Simulation summary

| Compound | Symmetry | Theory | Result |
|---|---|---|---|
| hexagonal Na2Hg2CS | P-6m2, #187 | vdW-DF-cx | conventional cell volume (Z = 1) 121.4 Å³; volume per atom 20.23 Å³ |
| tetragonal CdZnGe2Bi4 | I-4, #82 | DFT (r2SCAN) | conventional cell volume 531.4 Å³; number of formula units Z 2 |
| BeGeAs2 | I-42d | r2SCAN+rVV10 | conventional cell volume 313.4 Å³; number of atoms in the cell 16; volume per atom 19.59 Å³ |
| trigonal Cs2PbSiO4 | P-3m1, #164 | DFT (PBEsol) | conventional cell volume 135.1 Å³; number of formula units Z 1; volume per atom 16.89 Å³ |
| rhombohedral Ni3Au3Sn2 | R-3m, #166 | DFT (PBEsol) | conventional cell volume (hexagonal axes, 24 atoms) 380.0 Å³ |
| monoclinic Ag2IrF6 | C2/m, #12 | DFT (r2SCAN) | conventional cell volume (Z = 2) 265.5 Å³ |
| trigonal SrMn2As2 | P-3m1, #164 | BLYP | conventional cell volume 119.1 Å³; number of atoms in the cell 5 |
| Cs2CrPu3O12 | C2/m | r2SCAN+U | conventional cell volume (Z = 2) 615.6 Å³ |